With derived from HSE06 and from an estimate of the branch point (r2SCAN), we obtain for Al2InN3 (Cmc2_1) a shifted branch point energy EBP above the conduction band edge of -0.77 eV.